Computed values

formula; space group; method; cell volume V [Å³]; number of atoms in the cell
monoclinic FePTe; P21/c; r2SCAN; 198.9; 12